compound & space group & method & remark & result \\
\hline
In4PAs3 & Amm2 & PBEsol+D3(BJ) & - & volume of the unit cell (16 atoms) 427.1 Å³ \\
Al$_{3}$InSb$_{5}$Sc & #44 & r²SCAN & - & volume of the unit cell (20 atoms) 636.3 Å³ \\
Ga$_{3}$Ge & #225 & LDA & - & volume of the unit cell (Z = 4) 281.7 Å³ \\
LaRhGe & I41md & PET-OMAD-S (machine-learned potential) & doubtful: it relaxed to a cell whose proportions differ from the given one's by over 8% & volume of the unit cell 261.4 Å³; number of atoms in the cell 12 \\
L12 PbPt$_{3}$ & #221 & SCAN & - & volume of the unit cell (Z = 1) 66.70 Å³ \\
Ag$_{2}$BrCl$_{2}$Cs & #63 & GGA-PBEsol & - & volume of the unit cell (Z = 4) 729.5 Å³ \\
YNiSiN & P4/nmm & r²SCAN & - & volume of the unit cell 108.3 Å³; number of formula units Z 2 \\
Hf$_{5}$Mo$_{6}$Ti$_{3}$ & #6 & PET-OMat-S (machine-learned potential) & - & volume of the unit cell 251.2 Å³; number of formula units Z 1; volume per atom 17.94 Å³ \\
OsSe2 & Pnnm & GGA-PBEsol & - & volume of the unit cell 109.6 Å³; number of atoms in the cell 6; volume per atom 18.27 Å³ \\
ClCuLaSb & #160 & revPBE & - & volume of the unit cell (hexagonal axes) 477.5 Å³; number of atoms in the cell 12; volume per atom 39.79 Å³ \\
MoTlF6 & Fm-3m & MACE-MPA-0 (machine-learned potential) & - & volume of the unit cell 936.2 Å³; number of formula units Z 4 \\
BiSb$_{3}$Te$_{6}$ & #8 & PBE+D3(BJ) & - & volume of the unit cell 640.3 Å³; number of atoms in the cell 20 \\